Simulation summary

[DFT-r2SCAN] calcite-type AlBO3: median photon energy of the optical transitions = 14.77 eV
[DFT-r2SCAN] rhombohedral Li7TaO6 (#146), applied [0001]–[11-20] shear of +2.25%: median photon energy of the optical transitions = 9.721 eV, energy difference ΔE with respect to the unstrained lattice = 1.176 meV per atom, τ = 1.929 GPa
[DFT-r2SCAN] orthorhombic HfGeO4 (#65), ε_biax = -1.2% in the (100) plane: median photon energy of the optical transitions = 10.38 eV, energy difference ΔE with respect to the unstrained lattice = 5.849 meV per atom, mean in-plane stress σ_∥ (positive = tensile) = -6.975 GPa
[rVV10] monoclinic BaGe3Te4 (#6): median photon energy of the optical transitions = 2.217 eV
[DFT-PBEsol] SrPbHf2O6 (Imm2), -0.75% biaxial strain in the (100) plane: median photon energy of the optical transitions = 6.832 eV, energy difference ΔE with respect to the unstrained lattice = 1.817 meV per atom, mean in-plane stress σ_∥ (positive = tensile) = -2.650 GPa
[DFT-r2SCAN] monoclinic Mg4SSe2Te (#5): median photon energy of the optical transitions = 6.576 eV, total-energy difference E − E(ordered I-42m) = 5.580 meV per atom
[DFT-r2SCAN] NaVBr6 (F-43m): median photon energy of the optical transitions = 1.184 eV
[DFT-r2SCAN] orthorhombic CsCdZn3As3 (#25): median photon energy of the optical transitions = 3.624 eV